First-principles data

MoAs (Cmcm, no. 63); DFT (PBEsol); unit cell volume (8 atoms) 129.0 Å³; volume per atom 16.13 Å³
ZnO (F-43m); PBE+D3(BJ); unit cell volume (Z = 4) 96.45 Å³
Zn₂Ga₂YLa (P3̄m1, no. 164); PET-OMat-S (machine-learned potential); unit cell volume 131.4 Å³; number of atoms in the cell 6
MnLa₃N (P4/mmm, no. 123); DFT (r2SCAN) (remark: doubtful); unit cell volume (5 atoms) 127.0 Å³
InAgS₂ (P4̄m2, no. 115); MACE-MPA-0+D3(BJ) (machine-learned potential); unit cell volume 97.15 Å³; number of atoms in the cell 4
WSTe (Cm, no. 8); r²SCAN+rVV10; unit cell volume 528.1 Å³; number of formula units Z 8; volume per atom 22.00 Å³
TaI₂ClF₆ (P2₁2₁2, no. 18); rev-vdW-DF2; unit cell volume 499.8 Å³; number of atoms in the cell 20; volume per atom 24.99 Å³
AgCl (P63mc); DFT (PBEsol); unit cell volume (Z = 2) 102.0 Å³
ThGeWO₇ (R3m, no. 160); DFT (r2SCAN); unit cell volume (hexagonal axes, Z = 3) 724.8 Å³
InCs₃Se₃ (C2/m, no. 12); r²SCAN+rVV10; unit cell volume (28 atoms) 1138 Å³; volume per atom 40.65 Å³
MnS₂ (Pa3̄, no. 205); DFT (PBEsol); unit cell volume 161.5 Å³; number of formula units Z 4
Sn₂PtSrSi (I4mm, no. 107); DFT (PBEsol); unit cell volume 229.4 Å³; number of atoms in the cell 10
Mn₆Ge₂B (P6̄2m, no. 189); DFT (r2SCAN); unit cell volume (Z = 1) 115.1 Å³
L10 NiFe (P4/mmm); EAM (force field); unit cell volume (Z = 1) 20.64 Å³
Ni₂Fe₅ (R3̄m, no. 166); DFT (r2SCAN); unit cell volume (hexagonal axes) 243.2 Å³; number of atoms in the cell 21; volume per atom 11.58 Å³
Ga2AlSb3 (P3m1); DFT (PBEsol); unit cell volume 173.0 Å³; number of atoms in the cell 6
GaO₂H (P2₁/c, no. 14); DFT (r2SCAN); unit cell volume 123.5 Å³; number of atoms in the cell 16
CuMgO₄H₄ (P1̄, no. 2); r²SCAN+U+rVV10; unit cell volume 78.20 Å³; number of formula units Z 1
SrSmCuS3 (Pnma); DFT (r2SCAN); unit cell volume (24 atoms) 541.7 Å³; volume per atom 22.57 Å³
TiBaSe₃ (P3m1, no. 156); WC; unit cell volume (5 atoms) 131.4 Å³
Mn₄YCaGe₄ (P4/mmm, no. 123); DFT (r2SCAN); unit cell volume 184.8 Å³; number of formula units Z 1
SrCu2Ga3 (P6/mmm); DFT (LDA); unit cell volume (6 atoms) 99.56 Å³; volume per atom 16.59 Å³
HfZr₂SiO₈ (Cmmm, no. 65); SevenNet-l3i5 (machine-learned potential); unit cell volume (Z = 2) 281.6 Å³
PbCdAg₂ (Fm3̄m, no. 225); DFT (PBE); unit cell volume (16 atoms) 360.1 Å³